First-principles data

[r²SCAN] intermetallic Y3ZnAl2 (P-3m1, No. 164): cell volume = 278.0 Å³, number of atoms in the cell = 12
[r²SCAN] Sn2Cr13Ni9Be8O40 (P-1, No. 2): cell volume (72 atoms) = 693.4 Å³